According to HSE06, Ga4As2O9 (space group Pbam) has a unit-cell volume (30 atoms) of 371.7 Å³ and a volume per atom of 12.39 Å³. At the HSE06 level, CuAg₃In₂ (space group P2/m) shows a unit-cell volume (6 atoms) of 110.0 Å³ and a volume per atom of 18.33 Å³. At the PBE level, CoMnFeSn₂ (space group Pbcm) shows a unit cell volume of 327.8 Å³ and a number of formula units Z of 4. According to PBEsol, CdB2SiO6 (space group R-3) has a unit cell volume (hexagonal axes, Z = 3) of 273.6 Å³. At the r2SCAN level, TiNbRu₄IrAl₃ (space group Amm2) shows a cell volume (Z = 2) of 283.1 Å³. At the HSE06 level, Mg₄Ag₂Au₄InHg (space group P2/m) shows a unit-cell volume of 221.7 Å³ and a number of formula units Z of 1. At the BEEF-vdW level, Ba₂Ga₄Te₅Se₃ (space group Pm) shows a unit cell volume of 488.9 Å³, a number of atoms in the cell of 14 and a volume per atom of 34.92 Å³. At the vdW-DF3-opt2 level, chalcopyrite zinc tin phosphide (space group I4̄2d) shows a volume of the unit cell (16 atoms) of 364.2 Å³ and a volume per atom of 22.76 Å³. According to N12, La2CuSi (space group Amm2) has a conventional cell volume of 194.0 Å³ and a number of atoms in the cell of 8. According to MACE-MPA-0 (machine-learned potential), Ba₃Lu₂Se₆ (space group I4/mmm) has a unit cell volume of 739.0 Å³ and a number of atoms in the cell of 22. At the r2SCAN+rVV10 level, Zr3Pb2C2 (space group R-3m) shows a volume of the conventional unit cell (hexagonal axes) of 385.4 Å³, a number of formula units Z of 3 and a volume per atom of 18.35 Å³. At the PBEsol level, Nb6Ta5Ti (space group Immm) shows a cell volume V (24 atoms) of 419.2 Å³.